Crystal, Symmetry, Theory, Néel temperature [K], Magnetic ordering temperature in the mean-field approximation [K], Weiss constant θ [K], Bandwidth of the spin-wave dispersion [meV], Maximum spin-wave velocity [km/s], Lowest magnon propagation speed [km/s]
IrSnSr2O6, "P21/c, No. 14", r2SCAN meta-GGA, 28, 37, 6.8, 30, 9.0, 5.2